HISS run on In5P3Sb2 (space group R3m, rhombohedral) finished: unit-cell volume (hexagonal axes) = 858.8 Å³, number of formula units Z = 3